Calculated properties

At the r2SCAN+rVV10 level, La4BiAsSe2 [P2/m] shows a bulk modulus K of 68 GPa.

According to r²SCAN, HfCoB3 [Cmcm] has a bulk modulus K of 268 GPa.

According to r²SCAN, Ta4NbGeB2 [I4/mcm] has a bulk modulus K of 245 GPa.

According to r²SCAN, CuSiAsS [R3m] has a bulk modulus K of 84 GPa.

At the r²SCAN level, Rh3AgCu2Al2 [Pmmm] shows a bulk modulus K of 187 GPa.

At the GGA-PBEsol level, ordered Zr0.5Ti0.5Si [Amm2] shows a bulk modulus K of 151 GPa.

At the r2SCAN+U+rVV10 level, Na2Ni3O7 [P-1] shows a bulk modulus K of 100 GPa.

According to r²SCAN, Sr2Zn3InAl4 [P-4m2] has a bulk modulus K of 58 GPa.